Calculated properties

cubic Hf3GeO8 in P-43m | r2SCAN | average Bader volume of Hf: 9.7 Å3 | average Bader volume of Ge: 6.7 Å3 | average Bader volume of O: 11.5 Å3